DFT results

r2SCAN with HSE06 band edges gives a cobalt dopant on a zinc site in ZnMo$_{2}$O$_{7}$ [#4] a transition level below conduction band (+3/+2) of 4.80 eV, a transition level above valence band (+2/+1) of 0.68 eV, a transition level below conduction band (+2/+1) of 4.17 eV, a transition level above valence band (+1/0) of 1.89 eV and a transition level below conduction band (+1/0) of 2.96 eV. HSE06 hybrid DFT gives a calcium dopant on a rubidium site in RbOH·H$_{2}$O [#36] a transition level below conduction band (+1/0) of 0.15 eV. r2SCAN with HSE06 band edges gives a nitrogen interstitial in ordered In$_{0.125}$Ga$_{0.875}$N [#8] a transition level below conduction band (+3/+2) of 2.61 eV, a transition level above valence band (0/-1) of 2.44 eV and a transition level below conduction band (0/-1) of 0.26 eV. HSE06 hybrid DFT gives a calcium vacancy in SrCaNF [#160] (remark: further charges may be stable) a transition level below conduction band (+4/+3) of 2.11 eV, a transition level above valence band (-1/-2) of 1.20 eV and a transition level below conduction band (-1/-2) of 1.65 eV.